zinc-blende ZnSe (space group F-43m), +2% biaxial strain in the (110) plane
functional: DFT (LDA)
energy relative to the unstrained cell: 6.520 meV/atom
mean in-plane stress, positive in tension: 2.327 GPa

Mg3Sb2 (space group P-3m1), +3% biaxial strain in the (0001) plane, other dimensions held
functional: DFT-PBE
energy relative to the unstrained cell: 15.18 meV/atom
mean in-plane stress, positive in tension: 2.784 GPa

AlN, -1% biaxial strain in the (0001) plane
functional: DFT-PBEsol
energy relative to the unstrained cell: 3.334 meV/atom
mean in-plane stress, positive in tension: -4.676 GPa

zinc-blende AlP, +2% uniaxial strain along [001], other dimensions held
functional: GFN1-xTB (tight binding)
energy relative to the unstrained cell: 2.653 meV/atom
uniaxial stress, positive in tension: 1.941 GPa

wurtzite CdS (space group P63mc), +3% biaxial strain in the (0001) plane
functional: Stillinger-Weber (force field)
energy relative to the unstrained cell: 18.36 meV/atom
mean in-plane stress, positive in tension: 3.788 GPa

Al2GaNP2 (space group P3m1), -1.5% biaxial strain in the (0001) plane
functional: DFT-r2SCAN
energy relative to the unstrained cell: 5.609 meV/atom
mean in-plane stress, positive in tension: -3.559 GPa

HgCd2S3 (space group I-4m2), -1% biaxial strain in the (001) plane
functional: DFT (LDA)
energy relative to the unstrained cell: 0.855 meV/atom
mean in-plane stress, positive in tension: -0.510 GPa

2H-SnS2, -1.5% uniaxial strain along [1-100]
functional: PBEsol+D3
energy relative to the unstrained cell: 1.765 meV/atom
uniaxial stress, positive in tension: -1.774 GPa

cubic perovskite TaKO3, -2.4% biaxial strain in the (001) plane
functional: DFT-PBE
energy relative to the unstrained cell: 24.29 meV/atom
mean in-plane stress, positive in tension: -13.16 GPa

ScTaCl8 (space group P2), +2.25% shear strain between [010] and [100]
functional: DFT (LDA)
energy relative to the unstrained cell: 0.484 meV/atom
shear stress: 0.296 GPa

AlAs, +1.5% biaxial strain in the (110) plane, other dimensions held
functional: DFT-PBEsol
energy relative to the unstrained cell: 5.368 meV/atom
mean in-plane stress, positive in tension: 2.465 GPa

B2NAs (space group P-4m2), +2% biaxial strain in the (100) plane
functional: DFT-r2SCAN
energy relative to the unstrained cell: 12.05 meV/atom
mean in-plane stress, positive in tension: 9.977 GPa

rock-salt NbC (space group Fm-3m), +1.6% biaxial strain in the (111) plane, other dimensions held
functional: MEAM (force field)
energy relative to the unstrained cell: 14.50 meV/atom
mean in-plane stress, positive in tension: 11.83 GPa

ordered ZnS0.5Te0.5 (space group P3m1), +2% biaxial strain in the (0001) plane
functional: Stillinger-Weber (force field)
energy relative to the unstrained cell: 11.19 meV/atom
mean in-plane stress, positive in tension: 3.483 GPa

CsCl-type CdAg, -2.4% uniaxial strain along [111]
functional: DFT-PBEsol
remark: doubtful
energy relative to the unstrained cell: 4.613 meV/atom

NbTa2N3 (space group R32), +3.6% biaxial strain in the (0001) plane
functional: DFT-r2SCAN
energy relative to the unstrained cell: 64.98 meV/atom
mean in-plane stress, positive in tension: 25.26 GPa